[DFT-r2SCAN] Mg3Zn7Ga2 (R-3m): wavelength of the reflectance dip = 580 nm, reflectivity at the dip wavelength = 78 %
[DFT-r2SCAN] La-Y-Ag-Al compound LaY₂Ag₂Al₇ (R-3m): wavelength of the reflectance dip = 400 nm, reflectivity at the dip wavelength = 54 %
[DFT-r2SCAN] Ba₉Ge₃N₂ (P-3m1): wavelength of the reflectance dip = 460 nm, reflectivity at the dip wavelength = 37 %
[DFT-r2SCAN] Ni-Pt-Al compound NiPt₃Al₄ (R3): wavelength of the reflectance dip = 540 nm, reflectivity at the dip wavelength = 44 %